Computed values

CuCo2O3 (P63mc) | r2SCAN+U | conventional cell volume 126.6 Å³ | number of formula units Z 2
ordered Ga₀.₇₅Al₀.₂₅N (Amm2, No. 38) | GGA-PBEsol | cell volume V (16 atoms) 178.2 Å³ | volume per atom 11.14 Å³
HgMgCd₄Se₅Te (Cm, No. 8) | r2SCAN+D3(BJ) | unit-cell volume 698.9 Å³ | number of formula units Z 2
ZnLu₂Ge₂ (Immm, No. 71) | optPBE-vdW | unit cell volume 204.8 Å³ | number of formula units Z 2 | volume per atom 20.48 Å³
CdAg₂ (I4/mmm, No. 139) | CHGNet 0.3.0 (machine-learned potential) (remark: doubtful: it relaxed to a cell whose proportions differ from the given one's by over 8%) | volume of the conventional unit cell 115.3 Å³ | number of atoms in the cell 6
PbMgSeTe (Pmm2, No. 25) | PET-MAD-S 1.6 (machine-learned potential) | volume of the unit cell 124.0 Å³ | number of formula units Z 1 | volume per atom 31.01 Å³
Al₃B₅Sb₅As₃ (P3m1, No. 156) | DFT-LDA | cell volume V 311.6 Å³ | number of atoms in the cell 16
SnIn (P4/mmm, No. 123) | HSE | unit cell volume 54.32 Å³ | number of atoms in the cell 2
Sc₄CN₃ (Pm-3m, No. 221) | MACE-MPA-0 (machine-learned potential) | cell volume V 95.95 Å³ | number of formula units Z 1
Pb3SnSe3Te (R3m) | GFN1-xTB (tight binding) | unit cell volume (hexagonal axes, Z = 3) 622.2 Å³
Ge | GGA-PBE | unit cell volume (8 atoms) 191.8 Å³
C14 Al₂Hf | HSE | unit cell volume 206.4 Å³ | number of formula units Z 4 | volume per atom 17.20 Å³
Si₇Ge (P-43m, No. 215) | r²SCAN | volume of the conventional unit cell 163.5 Å³ | number of formula units Z 1
LaAgO2 (R-3m) | r2SCANh | unit cell volume (hexagonal axes, Z = 3) 232.7 Å³
W₃NbSe₇Te (P3m1, No. 156) | HSE06+D3(BJ) | volume of the conventional unit cell 237.0 Å³ | number of atoms in the cell 12
GaBNP (Pmc21) | PET-MAD-S 1.6+D3(BJ) (machine-learned potential) | volume of the unit cell 93.25 Å³ | number of atoms in the cell 8 | volume per atom 11.66 Å³
AlAuTe₂ (P-3m1, No. 164) | r2SCAN+rVV10 | conventional cell volume 97.04 Å³ | number of atoms in the cell 4
NiCu₂PtSi₄ (Pm, No. 6) | r²SCAN | cell volume 107.7 Å³ | number of formula units Z 1 | volume per atom 13.47 Å³
AlSnSe (P4/nmm, No. 129) | optB88-vdW | unit-cell volume 150.1 Å³ | number of formula units Z 2
Mn₂YbLiP₂ (P-3m1, No. 164) | r2SCAN+rVV10 (remark: not the ground state; doubtful) | unit cell volume (Z = 1) 81.28 Å³ | volume per atom 13.55 Å³
eitelite Na₂MgC₂O₆ | r²SCAN | conventional cell volume (hexagonal axes, 33 atoms) 341.9 Å³ | volume per atom 10.36 Å³
Ti₄CN (I-4m2, No. 119) | PET-MAD-S 1.6 (machine-learned potential) | cell volume V (Z = 2) 155.3 Å³
Cs3O4F (I4/mmm) | GGA-PBEsol | cell volume V (Z = 2) 374.2 Å³ | volume per atom 23.39 Å³
AlAgS₂ (R3m, No. 160) | PET-MAD-S 1.6 (machine-learned potential) | conventional cell volume (hexagonal axes) 221.4 Å³ | number of formula units Z 3 | volume per atom 18.45 Å³